DFT results

Formula, Space group, Method, Result
Y2Sc4InN7, R3m, PET-OMat-S (machine-learned potential), "volume of the unit cell (hexagonal axes, 42 atoms) 530.5 Å³"
CsRbScAgF6, R3, r2SCANh, unit cell volume (hexagonal axes) 527.6 Å³; number of atoms in the cell 30
Pd3Se2, R32, MACE-MPA-0 (machine-learned potential), "volume of the conventional unit cell (hexagonal axes, 15 atoms) 291.5 Å³; volume per atom 19.43 Å³"
Cu2ZnSiSe4, I-4, r²SCAN, unit cell volume (16 atoms) 338.2 Å³
W2SSe3, C2/m, PBE+D3(BJ), conventional cell volume 462.2 Å³; number of formula units Z 4
ScRuP, P-62m, PET-OMAD-S (machine-learned potential), unit cell volume (9 atoms) 130.9 Å³
CdTeMoO6, P-421m, r2SCAN+D3(BJ), unit-cell volume (Z = 2) 249.8 Å³
TaVS5, I4mm, PBE, unit-cell volume 447.1 Å³; number of formula units Z 2; volume per atom 31.93 Å³
Sr2CaMgZn2N4, Amm2, PBEsol, unit cell volume 332.6 Å³; number of atoms in the cell 20; volume per atom 16.63 Å³
In3GaAs2SbP, C2, r²SCAN, unit cell volume (32 atoms) 888.6 Å³; volume per atom 27.77 Å³
SrZnSn, P63/mmc, r²SCAN, unit-cell volume 169.3 Å³; number of formula units Z 2
TlPb2YCl8, P2/m, r2SCAN+rVV10, unit cell volume 377.3 Å³; number of atoms in the cell 12; volume per atom 31.44 Å³
BaNiS2O8, R-3, LAK, volume of the conventional unit cell (hexagonal axes) 454.7 Å³; number of atoms in the cell 36
LaAgOTe, P3m1, r²SCAN, conventional cell volume 103.8 Å³; number of atoms in the cell 4
PuOs2Sn2, I4/mmm, PET-OMat-S (machine-learned potential), volume of the conventional unit cell (Z = 2) 218.9 Å³
Hg2MgZn3Se6, Cc, PET-MAD-S 1.6 (machine-learned potential), cell volume V 1221 Å³; number of formula units Z 4
CaTi8Se16, P-3m1, r2SCAN+rVV10, volume of the unit cell 575.2 Å³; number of atoms in the cell 25; volume per atom 23.01 Å³
Pd4GeSi3, R3, r²SCAN, cell volume V (hexagonal axes) 350.0 Å³; number of formula units Z 3
Al3GaP4, P-43m, PBEsol, unit cell volume 163.1 Å³; number of atoms in the cell 8
Hg2Mg3STe3Se, Pm, PBEsol, volume of the unit cell 606.8 Å³; number of formula units Z 2
KTiTe2, R-3m, r2SCAN+rVV10, "volume of the unit cell (hexagonal axes, 12 atoms) 356.5 Å³; volume per atom 29.71 Å³"
Sn2SSe, R-3m, LDA, volume of the unit cell (hexagonal axes) 292.1 Å³; number of formula units Z 3; volume per atom 24.34 Å³
NaBa2O6At, Fm-3m, PET-MAD-S 1.6+D3(BJ) (machine-learned potential), unit cell volume 602.3 Å³; number of formula units Z 4; volume per atom 15.06 Å³
Ag2MgI4, Cmmm, PBEsol, volume of the unit cell 428.0 Å³; number of formula units Z 2
SbTaO4, Cmc21, PBEsol, volume of the conventional unit cell 328.8 Å³; number of formula units Z 4
Pr3Co11B4, P6/mmm, PBE, unit cell volume 223.4 Å³; number of formula units Z 1
RuNi2Sn, Fm-3m, PBEsol, unit cell volume 213.0 Å³; number of formula units Z 4
ZrSiC2, P3m1, PET-OMat-S (machine-learned potential), unit-cell volume (Z = 3) 162.2 Å³
Y4In3GaAl8, I4/mmm, HSE06, cell volume 654.2 Å³; number of formula units Z 2
GeSn3TeSe3, Amm2, r²SCAN, conventional cell volume 446.9 Å³; number of formula units Z 2
Mg2NiCu, Fm-3m, HSE12s, cell volume 236.2 Å³; number of formula units Z 4
CuAu2RuO4, P2/m, r2SCAN+U, conventional cell volume 101.0 Å³; number of atoms in the cell 8